compound & symmetry & method & result \\
\hline
Sr3Mg3Mn2Pt4O18 & C2/m & DFT-r2SCAN & volume of the unit cell 819.0 Å³; number of atoms in the cell 60 \\
HCdOCl & P63mc & SevenNet-l3i5 (machine-learned potential) & conventional cell volume (Z = 2) 128.2 Å³ \\
Ni2InSb3O8 & Ama2 & PBE+U & unit cell volume (56 atoms) 885.9 Å³; volume per atom 15.82 Å³ \\
TlUV2O8 & P-3m1 & r²SCAN+U & cell volume 222.8 Å³; number of atoms in the cell 12 \\
ordered In0.5Al0.5Sb0.25As0.75 & Cmmm & PET-MAD-S 1.6 (machine-learned potential) & volume of the unit cell (16 atoms) 351.5 Å³ \\
BaSnNbN3 & Cc & DFT-r2SCAN & cell volume V 537.6 Å³; number of formula units Z 4 \\
Mg2Sn3S3Se2 & R-3m & PET-MAD-S 1.6 (machine-learned potential) & conventional cell volume (hexagonal axes, 30 atoms) 691.5 Å³ \\
hcp Sn & - & rev-vdW-DF2 & cell volume (2 atoms) 58.57 Å³ \\